First-principles data

AgHg2GaS4 (I-42m), at 300 K by r2SCAN meta-GGA -> frequency at which the normalised accumulated lattice thermal conductivity for 100 nm crystallites reaches 50% 37 cm⁻¹, frequency at which the normalised accumulated lattice thermal conductivity for 100 nm crystallites reaches 90% 226 cm⁻¹
KIn3O2F6 (P-3m1) by r2SCAN meta-GGA -> conduction-band effective mass 0.57 m₀
Mg6Be24Se25S5 (Pm) by HSE06 hybrid DFT -> calculated minimum direct band gap 2.80 eV
K$_{3}$CrF$_{6}$ (Fm-3m) by r2SCAN+U shifted to the HSE06 gap -> threshold energy for direct absorption of 10 per micrometer 8.99 eV, direct contribution to the absorption coefficient at 589 nm 0.00 per μm, ideal solar cell efficiency for a 0.5 μm thick absorber with direct absorption only 0.0 %
Pm-3m YPd$_{3}$ (111)/Fm-3m Al (111) by r2SCAN+rVV10 -> work of separation W$_{sep}$ 3.07 J/m^2, closest atomic contact across the interface 2.39 angstrom, interfacial contact potential 0.01 eV
YGaAl$_{4}$ (Immm) by r2SCAN meta-GGA -> electric field gradient (EFG) V$_{zz}$ at aluminum nuclei 2.03 ×10²¹ V/m², EFG asymmetry (Al) 0.29, Al NQCC (absolute value) 7.21 MHz, position of the highest-frequency peak in the aluminum NQR spectrum 2.13 MHz
Cs$_{3}$La$_{2}$TbS$_{6}$ (C2/m) by r2SCAN+rVV10 (remark: 4f levels left out) -> ΔE$_{hull}$ 8 meV per atom, D$_{calc}$ 4.57 g/cm3
NaPb2ScO6 (R3) by r2SCAN meta-GGA -> minimum scandium–oxygen bond distance d$_{min}$ 2.09 angstrom, minimum lead–oxygen bond distance d$_{min}$ 2.13 angstrom, minimum sodium–oxygen bond distance d$_{min}$ 2.28 angstrom
Ga(NO$_{2}$)(NO$_{3}$)$_{4}$ (C2) by HSE06 hybrid DFT -> calculated minimum direct band gap 3.72 eV
Ag$_{2}$HgMnCl$_{6}$ (R3) by r2SCAN+U+rVV10 -> conduction-band effective mass 0.52 m₀
TcNi2B2 (C2/m) by HSE06 hybrid DFT -> bulk modulus calculated with the HSE06 hybrid functional 290 GPa, shear modulus calculated with the HSE06 hybrid functional 132 GPa, modulus of elasticity (HSE06) 345 GPa
Y$_{4}$Ga$_{12}$Sn (Im-3m) by r2SCAN meta-GGA -> Y 4d PDOS at E$_{F}$ (states/eV/Y atom) 0.69, Ga 4s PDOS at E$_{F}$ (states/eV/Ga atom) 0.075, Ga 4p PDOS at E$_{F}$ (states/eV/Ga atom) 0.28, Sn 5s PDOS at E$_{F}$ (states/eV/Sn atom) 0.17, Sn 5p PDOS at E$_{F}$ (states/eV/Sn atom) 0.090
zinc-blende CdSe (F-43m) by HSE06+D3 -> net magnetization 0.0 μB/atom
Sr$_{2}$PbF$_{6}$ (Immm) by r2SCAN shifted to the HSE06 gap + SOC -> threshold energy for direct absorption of 1 per micrometer 6.27 eV, calculated onset–gap separation (E$_{onset}$ − E$_{gap}$) 0.41 eV, threshold energy for direct absorption of 10 per micrometer 6.27 eV, direct contribution to the absorption coefficient at 589 nm 0.00 per μm, ideal solar cell efficiency for a 0.5 μm thick absorber with direct absorption only 0.0 %
Ni3InSnSe2 (R-3m) by r2SCAN meta-GGA -> 400–700 nm absorption cross section per volume of a sphere in water in the small-particle limit 15 μm²/μm³, 700–1350 nm absorption cross section per volume of a sphere in water in the small-particle limit 5.8 μm²/μm³
SrMnSbF (P4/nmm) by HSE06 hybrid DFT -> calculated minimum direct band gap 1.56 eV, calculated band gap with SOC 1.37 eV
TlMgIn$_{2}$Br$_{5}$ (Cmc2$_{1}$) by r2SCAN+rVV10 -> ΔE$_{hull}$ 82 meV per atom, cohesive energy of the solid 2.91 eV/atom, D$_{calc}$ 4.77 g/cm3, formation enthalpy with spin-orbit coupling -1.015 eV/atom
MnScInTe$_{3}$ (Pnma) by r2SCAN meta-GGA -> mean Mn spin moment together with the spin it induces in its surroundings 4.82 Bohr magnetons
Cs$_{2}$LiInSb$_{2}$ (Ibam) by HSE06 hybrid DFT -> calculated minimum direct band gap 1.13 eV, calculated band gap with SOC 0.83 eV, calculated spin-orbit-corrected direct band-gap energy 0.94 eV
Sr$_{2}$Ir$_{2}$Al (C2/c) by r2SCAN meta-GGA -> mean net atomic charge of Sr from Bader analysis 1.30 e, mean net atomic charge of Ir from Bader analysis -2.10 e, mean net atomic charge of Al from Bader analysis 1.60 e
BaCu$_{2}$GaAl$_{2}$ (Cmcm) by r2SCAN meta-GGA -> ε$_{2}$ at 3 eV excluding the intraband (Drude) term 17, ε$_{2}$ at 5 eV excluding the intraband (Drude) term 6.0
ScRhSi$_{3}$ (Cmmm) by r2SCAN meta-GGA -> DOS at E$_{F}$ 0.39 per eV per atom
CaPdCu (Imma) by HSE12s -> average volume per atom 18 Å^3/atom
ordered Ni$_{3}$Ge$_{0.5}$Si$_{0.5}$ (P4/mmm) by r2SCAN+rVV10 -> work of adhesion to Cu(111) (r2SCAN+rVV10) 3.85 J/m^2, r2SCAN+rVV10 interfacial energy with Cu(111) 0.33 J/m^2, wetting ratio W$_{ad}$/2γ with Cu(111) (r²SCAN+rVV10) 1.034